First-principles data

At the r²SCAN and r²SCAN+rVV10 level, Nb2S9 [P-1] shows an electronic permittivity of 6.49, an ionic permittivity of 0.72, a refractive index of 2.55, a birefringence of 0.632, a reflectance below the gap of 0.190 and an electronic polarisability of 38.1 Å³ per formula unit. At the r²SCAN+rVV10 level, a Sc(0001)/C-terminated antiperovskite-type Ti3AlC(001) stack shows a work of separation of 3.31 J/m², a work of adhesion (at most twice the metal's surface energy) of 3.00 J/m², a contact angle of 0 degrees and a spacing of 2.09 Å. According to r²SCAN, Cu4LaGe2 [#65] has a mean Bader basin volume (La) of 21.4 Å³, a mean Bader basin volume (Cu) of 13.7 Å³ and a mean Bader basin volume (Ge) of 19.0 Å³. According to r²SCAN, Ga3AlO6 [R-3] has a lattice thermal conductivity along a at 300 K by the Boltzmann equation in r2SCAN of 11.47 W/(m K), a lattice thermal conductivity along b at 300 K by the Boltzmann equation in r2SCAN of 11.47 W/(m K), a lattice thermal conductivity along c at 300 K by the Boltzmann equation in r2SCAN of 14.64 W/(m K), a free path beyond which half of the heat is carried at 300 K by the Boltzmann equation in r2SCAN of 84.3 nm, a mean lattice thermal conductivity with one isotope of each element at 300 K by the Boltzmann equation in r2SCAN of 12.61 W/(m K) and a share of the heat-carrying phonons' scattering that is by four-phonon collisions at 300 K by the Boltzmann equation in r2SCAN of 4.0 %. At the HSE06 + SOC level, electron transport in Ag2BaSiSe4 [#23] shows a Seebeck coefficient at 300 K (doping 1e+18 per cm³) of -307 μV/K, a Seebeck coefficient at 300 K (doping 1e+19 per cm³) of -132 μV/K and a Seebeck coefficient at 300 K (doping 1e+20 per cm³) of -54 μV/K. At the r²SCAN level, MoNiP [Pnma] shows an electrons per atom (filled shells, Mo 4d) of 5.5, a band centre from the Fermi level (filled shells, Mo 4d) of -3.21 eV, an electrons per atom (filled shells, Ni 3d) of 8.8, a band centre from the Fermi level (filled shells, Ni 3d) of -2.83 eV, an electrons per atom (filled shells, P 3p) of 3.6 and a band centre from the Fermi level (filled shells, P 3p) of -6.00 eV. According to r²SCAN+U, Sr2TaMoO6 [I4/m] has a gap slope with pressure of -14.8 meV/GPa, a calculated gap slope with log volume of 2.50 eV, a calculated least direct gap slope with log volume of 1.74 eV, a log moment slope with log volume of 0.21 and a hydrostatic bulk modulus of 169 GPa. According to HSE06, YGaO2S [P4mm] (on the lattice of YAlO2S) has a calculated band gap of 3.77 eV. According to r²SCAN + SOC, free holes in LaCaON [#123] (remark: The undoped crystal's own electrons and holes change the coefficient by 10 μV/K or more up to 10¹⁹ per cm³ at 600 K and up to 10²⁰ at 900 K, and the second set's often at heavier doping and lower temperature too. Those values, of which some even have their sign reversed, hang on the gap, and on giving electrons and holes the same relaxation time. r2SCAN usually makes a gap too narrow. HSE06 gives these bands a gap of 0.90 eV) has a highest power factor over relaxation time (300 K) of 6.6 ×10¹⁰ W/(m K² s), a highest power factor over relaxation time (600 K) of 27 ×10¹⁰ W/(m K² s) and a highest power factor over relaxation time (900 K) of 57 ×10¹⁰ W/(m K² s). At the r²SCAN level, PdRh2MgB [#123] shows a mean interband ε2 from 800 to 2500 nm of 26. According to r²SCAN+rVV10, ZrGe2(010) with a TaS2(0001) overlayer has a work of separation of 2.10 J/m², a shortest distance across of 2.53 Å and a contact potential of 2.42 eV. According to r²SCAN+D3(BJ), GaAsO4 [#216] has a mean electron mass of 0.35 m_e. At the HSE03 level, WV4Zr [#216] (in the unit cell of TiV4W) shows a calculated band gap of 0.00 eV. At the LAK level, CaCsP [#129] shows a net moment of 0.00 μB/atom. According to r²SCAN, SnCo4S8 [#216] has a field gradient Vzz (Co) of -1.23 ×10²¹ V/m², a field gradient's asymmetry (Co) of 0.00, a quadrupole coupling size (Co) of 12.5 MHz, a highest NQR line (Co) of 2.67 MHz and a field gradient Vzz (Sn) of 0.00 ×10²¹ V/m². According to r²SCAN, AgYSe2 [#164] has a mean electron mass of 0.63 m_e. At the r²SCAN+rVV10 shifted to the HSE06 gap level, BeSn2F6 [C2/c] shows a refractive index at long wavelengths of 1.71, an electronic permittivity of 2.91, a refractive index at 589 nm of 1.74, a birefringence at long wavelengths of 0.030, a birefringence at 589 nm of 0.036 and a Abbe number of 28. According to HSE06, a substitutional P impurity at the Al site in melt-quenched amorphous Al40O60 (site-averaged) (remark: this method failed its lab check; a learned potential made the glass) has an effective correlation energy U (charge +1) of -1.77 eV and an effective correlation energy U (charge 0) of 3.03 eV. At the PET-MAD-S 1.6 (machine-learned potential) level, GaAlCu2Te4 [#82] (superlattice period 1 + 1) shows a shear modulus (Hill average) of 23.27 GPa, a Young's modulus (Hill average) of 60.70 GPa, a highest zone-centre vibration of the computed cell of 296.4 cm⁻¹, a Poisson's ratio (Hill average) of 0.304, a longitudinal speed of sound in a polycrystal of 3.857 km/s and a transverse speed of sound in a polycrystal of 2.046 km/s. According to r²SCAN+rVV10 with HSE06 band edges, SrF2(110) grown on NdOCl(001) (remark: 4f levels left out) has a valence offset (film less substrate) of -0.999 eV and a conduction offset (film less substrate) of 2.13 eV. At the PBEsol level, Pt2TaMg [#123] shows an elastic constant C13 of 129.2 GPa, an elastic constant C33 of 246.9 GPa, an elastic constant C44 of 118.7 GPa, a Poisson's ratio (Hill average) of 0.272, a longitudinal speed of sound in a polycrystal of 4.409 km/s and a transverse speed of sound in a polycrystal of 2.467 km/s. At the HSE06 level, Sn6Ge2TeSe7 [#139] (remark: doubtful: it includes the strain energy of another functional's geometry) shows an energy of mixing from Sn3GeTe4 and Sn3GeSe4 in the P4/mmm structure of -0.567 meV/atom. At the r²SCAN level, a neutral Cu vacancy in Ba2Cu2O3 [C2/m] (Cu-rich) shows a defect formation energy of 1.50 eV. According to r²SCAN, SnAu2Ba2 [#71] has a nearest neighbours (Au–Au) of 2.88 Å, a nearest neighbours (Au–Sn) of 3.04 Å and a nearest neighbours (Ba–Au) of 3.38 Å. At the r²SCAN+rVV10 level, Zn2Sr2Sb3 [#12] shows a volume of 28.5 Å³/atom. At the PBEsol+DMFT level, Ag2NiPd9 [#123] ((001)-plane biaxial strain: -3%) shows a largest lasting moment of a d shell in the paramagnet of 0.844 μB and a largest instantaneous moment of a d shell of 1.055 μB. According to optB86b-vdW, SrSiV2O8 [#147] (remark: doubtful) has a hole mass (harmonic mean over directions) of 1.813 m_e. According to HSE06 + SOC, free holes in Cs2Al2O9P2 [#2] (remark: The holes are so heavy that they may hop rather than move in bands, which the calculation assumes) has a Seebeck coefficient at 300 K (doping 1e+18 per cm³) of 750 μV/K, a Seebeck coefficient at 300 K (doping 1e+19 per cm³) of 552 μV/K, a Seebeck coefficient at 300 K (doping 1e+20 per cm³) of 354 μV/K and a Seebeck coefficient at 300 K (doping 1e+21 per cm³) of 163 μV/K. According to r²SCAN+rVV10, SnHgCu2Te2Se2 [#5] has an elastic constant (C11) of 85.7 GPa, an elastic constant (C12) of 49.2 GPa, an elastic constant (C13) of 38.9 GPa, an elastic constant (C22) of 73.8 GPa, an elastic constant (C23) of 48.4 GPa and an elastic constant (C33) of 81.6 GPa. At the r²SCAN+U level, AlFeO3 [#148] shows a distance to the next valence band of its spin of 0.00 eV. According to r²SCAN+U, MnRh2O6 [P42/mnm] has an interband ε2 (3 eV) of 7.6 and an interband ε2 (5 eV) of 9.1. At the r²SCAN level, Sn4Ni3 [#12] shows a unscreened plasma energy of free electrons of 4.89 eV, a least unscreened plasma energy over polarisations of 3.54 eV, a lowest plasmon of 15.33 eV, a plasmonic quality −ε1/ε2 at 633 nm of 0.06, a sunlight absorbed by an opaque piece of 40 % and a daylight through a 10 nm film of 22 %.